Computed values

* Ru5ZnSi4 [P4/mmm]: r²SCAN DOS at the Fermi level 0.31 per eV per atom
* DyBe13 [Fm-3c]: r²SCAN reflectance at 450 nm 43 %, reflectance at 550 nm 48 %, reflectance at 633 nm 48 %, reflectance at 650 nm 48 %
* rock-salt ThC, treated as non-magnetic: r²SCAN modulus of rigidity (G) 78.1 GPa, Young's modulus 198 GPa
* SrFeIO6 [P312]: r²SCAN energy above the convex hull 0.0 meV per atom, energy of cohesion 4.23 eV per atom, mass density 4.85 g/cm³, spin-orbit-corrected formation energy per atom -1.474 eV per atom
* Ta3NbAs4 [C2]: PBEsol polycrystalline transverse sound velocity 2.977 km s⁻¹, Debye temperature (elastic) 383.0 K
* MgZnSe2 [P3m1]: r²SCAN mass density 4.201 g/cm³, mean distance to the closest neighbouring atom 2.485 angstrom, lattice constant a 4.100 angstrom, unit-cell edge length c 6.722 angstrom, shortest distance between zinc and a neighbouring atom 2.457 angstrom
* Ge2TeSe [R-3m], (10-14) face, Ge2TeSe-terminated, with Ge2TeSe beneath, from the bulk band edges: HSE06 E_vac − E_CBM 3.7 eV
* orthorhombic SrSn(010)/tetragonal Fe2B(101) interface: r2SCAN+rVV10 interface separation energy 1.43 J/m^2, minimum interfacial distance 2.51 angstrom, contact potential difference Φ(SrSn) − Φ(Fe2B) -2.14 eV
* SrPd4SbAs2 [P4/mmm]: r²SCAN Fermi-level DOS projected onto Sr 4d orbitals (per eV per Sr atom) 0.28, Fermi-level DOS projected onto Pd 4d orbitals (per eV per Pd atom) 0.33, Fermi-level DOS projected onto Sb 5s orbitals (per eV per Sb atom) 0.049, Fermi-level DOS projected onto Sb 5p orbitals (per eV per Sb atom) 0.57, Fermi-level DOS projected onto As 4s orbitals (per eV per As atom) 0.055, Fermi-level DOS projected onto As 4p orbitals (per eV per As atom) 0.35
* BaAs [C2/m]: r2SCAN+rVV10 first-neighbor distance r(As–As) 2.49 angstrom, d_NN(Ba–As) 3.26 angstrom
* AlGePo [R-3m]: the study of doping limits (r2SCAN+rVV10, against HSE06's band edges) E_CBM − E_pin for n-type doping -0.276 eV, p-type Fermi-level pinning energy above the valence-band maximum -0.63 eV
* YVO4 [I41/amd], substitutional N impurity at the O site: r2SCAN with HSE06 band edges (remark: further charges may be stable) zero-phonon line for hole capture in charge state -1 2.27 eV, lattice relaxation energy for hole capture by the -1 charge state 0.88 eV, average phonon energy for hole capture in charge state -1 74 meV, lower limit of the Huang-Rhys parameter for hole capture at q = -1 11.8, classical activation energy for non-radiative capture of a hole by the defect with charge -1 0.55 eV, emission maximum assuming radiative hole capture by a center of charge -1 1.39 eV
* cubic MgAg(111)/hexagonal CdS(10-10) interface: r2SCAN+rVV10 (remark: this method failed a lab check: work of separation) interface separation energy 1.18 J/m^2
* Pr3Si2S8I [C2/c]: HSE06 ε_inf 5.58, index of refraction 2.36, optical birefringence 0.036, below-gap reflectance 0.164, electronic contribution to the polarizability 49.6 Å³ per formula unit
* Rb2NbSe3 [P-1]: r2SCAN+rVV10 average Rb Bader charge 0.82 e, average Nb Bader charge 1.50 e, average Se Bader charge -1.04 e
* delafossite CuFeO2: r2SCAN+U separation of the two highest valence bands in the VBM spin channel 0.00 eV
* NH4Zr2(PO4)3 [R3c]: r2SCAN shifted to the HSE06 gap zero-frequency electronic refractive index 1.66, ε_inf 2.75, real part of the complex refractive index at 589 nm 1.68, birefringence Δn at long wavelengths 0.024, optical birefringence at 589 nm 0.025, reciprocal dispersive power 49
* CaAl4Si2O11 [Cc]: r²SCAN per-atom electron population of the occupied Al(3p) states 0.7, occupied Al 3p band centre relative to the VBM -4.08 eV, per-atom electron population of the occupied Si(3p) states 0.9, occupied Si 3p band centre relative to the VBM -5.22 eV, per-atom electron population of the occupied O(2p) states 5.2, occupied O 2p band centre relative to the VBM -3.02 eV
* Ta3WMo8 [P1]: r²SCAN formation energy from the elements -0.1 eV per atom
* C8H15N5O8 [P-1]: r2SCAN+rVV10 d_NN(H–N) 1.01 angstrom, d_NN(H–O) 1.05 angstrom, d_NN(C–H) 1.09 angstrom, d_NN(C–O) 1.22 angstrom
* CuCdIn4 [P4/mcc], (110) face: r²SCAN specific surface energy 0.5 J/m^2
* CaTe2O5 [Pbcn]: HSE06 computed band gap 3.9 eV
* hexagonal LiO(11-20)/tetragonal ZrO2(100) interface, lattice match 2: r2SCAN+rVV10 interface separation energy 1.64 J/m^2, minimum interfacial distance 1.84 angstrom, interface dipole potential -1.01 eV
* Tl4TeBr2 [I-42d]: r2SCAN+rVV10 shifted to the HSE06 gap computed absorption onset relative to the band gap 0.30 eV, threshold energy for direct absorption of 10 per micrometer 2.46 eV, absorption coefficient at 589 nm from direct transitions 4.2 per μm, theoretical maximum power conversion efficiency of a 0.5 μm thick solar cell from direct absorption 22.5 %
* Ti8RhPd3 [P4/mmm]: r²SCAN mean Bader basin volume V_Bader of Rh 21.4 Å^3, mean Bader basin volume V_Bader of Pd 21.4 Å^3
* Ti5O2 [C2/m]: r2SCAN+rVV10 formation energy from the elements -1.7 eV per atom
* Co3Se4 [C2/m]: r²SCAN largest site-resolved magnetic moment 2.09 μB, volume magnetization μ_0M 0.00 T, absolute spin polarisation at the Fermi level 0.00 %, energy of the lowest non-ferromagnetic order relative to the ferromagnetic state -74 meV per magnetic atom
* SrCaSb [I4/mmm]: r2SCAN+rVV10 energy above the convex hull 0.0 meV per atom, energy of cohesion 3.44 eV per atom, mass density 4.05 g/cm³, spin-orbit-corrected formation energy per atom -1.123 eV per atom
* Cs2CeNp2S6 [C2/m]: r2SCAN+rVV10 shifted to the HSE06 gap zero-frequency electronic refractive index 2.21, ε_inf 4.88, real part of the complex refractive index at 589 nm 2.70, birefringence Δn at long wavelengths 0.375, optical birefringence at 589 nm 1.275, threshold energy for direct absorption of 1 per micrometer 1.73 eV
* FrMg4Bi2Sb [P4/mmm]: HSE06 computed band gap 1.3 eV
* C4H14Cl2N2Pd [P21/c]: r2SCAN+rVV10 shifted to the HSE06 gap threshold energy for direct absorption of 1 per micrometer 4.20 eV, computed absorption onset relative to the band gap 0.02 eV, threshold energy for direct absorption of 10 per micrometer 5.50 eV, absorption coefficient at 589 nm from direct transitions 0.00 per μm, theoretical maximum power conversion efficiency of a 0.5 μm thick solar cell from direct absorption 0.0 %
* Hf4MoPd3 [P4/mmm]: r²SCAN DOS at the Fermi level 0.84 per eV per atom